Calculated properties

crystal, symmetry, functional, Ru 4d PDOS at E_F (states/eV/Ru atom), Ge 4s PDOS at E_F (states/eV/Ge atom), Ge 4p PDOS at E_F (states/eV/Ge atom)
Ru2Ge, Pnma, DFT (r2SCAN), 1.07, 0.028, 0.11